DFT results

We ran HSE06 hybrid DFT on Fe2K6O5 (space group Cm, no. 8) and found that its shortest center-to-vertex distance in the O coordination polyhedron is 1.849 angstrom and its maximum distance from O to its first-shell neighbors is 1.888 angstrom.